formula & symmetry & case & method & remark & result \\
\hline
Rb$_3$KAu$_2$Sb$_2$ & Pm, No. 6 & - & r²SCAN+rVV10 & - & energy of formation -0.57 eV/atom \\
CsAg3HfS4 & P-43m & - & r²SCAN+rVV10 & - & band centre from the valence band top (filled shells, S 3p) -2.51 eV \\
BiZnIn$_2$O$_6$ & R3, No. 146 & - & r²SCAN & - & mean Bader charge (Bi) 2.14 e; mean Bader charge (Zn) 1.37 e; mean Bader charge (In) 1.95 e; mean Bader charge (O) -1.24 e \\
PdSO$_4$ & C2/c, No. 15 & - & HSE06 & - & electronic permittivity 3.17; refractive index 1.78; birefringence 0.166; reflectance below the gap 0.079; electronic polarisability 8.54 Å³ per formula unit \\
amorphous HfO$_2$ & - & platinum substituting for hafnium, site-to-site average & r²SCAN & the same calculation in HSE06 failed its lab check; a learned potential made the glass & transition level above valence band (-2/-4) 2.89 eV \\
Li$_5$NCl$_2$ & R$\bar{3}$m, No. 166 & p-type transport & HSE06 with spin–orbit coupling & - & Seebeck coefficient at 900 K (doping 1e+18 per cm³) 723 μV/K; Seebeck coefficient at 900 K (doping 1e+19 per cm³) 525 μV/K; Seebeck coefficient at 900 K (doping 1e+20 per cm³) 327 μV/K; Seebeck coefficient at 900 K (doping 1e+21 per cm³) 132 μV/K \\
InGaZnO4 & P2/m & N on O's site next to Zn on Ga's site, an ordered alloy & HSE06 & N_O–Zn_Ga(+3) may not be converged; N_O(+4) may not be converged & binding energy (positive if they attract) (N_O(+4) + Zn_Ga(-1) → N_O–Zn_Ga(+3)) 1.73 eV \\
Hg$_3$Se$_2$Te & Pmm2, No. 25 & - & PBEsol & metallic, and in good metals electrons carry most of the heat; the lattice part leaves out scattering by electrons, so may be too high & lowest optical phonon at the zone centre (negative if imaginary) 16.72 cm⁻¹; mean lattice thermal conductivity at 300 K 0.676 W/(m K); mean lattice thermal conductivity at 300 K with a single isotope of each element 0.677 W/(m K) \\